Computed values

HSE06 hybrid DFT gives TlCuZrTe2Se (Cmcm) a calculated minimum vertical gap between the valence and conduction bands of 0.41 eV, a calculated band gap including spin-orbit coupling of 0.30 eV and a calculated lowest direct bandgap including spin-orbit interaction of 0.30 eV.
r2SCAN meta-GGA gives the neutral point defect v_Sb in monoclinic AgCsKSb (P2₁/m) (cell size N_atoms = 32) a mean outward NN displacement Δr around the defect of -0.136 angstrom and a greatest distance moved by any host atom of 0.288 angstrom.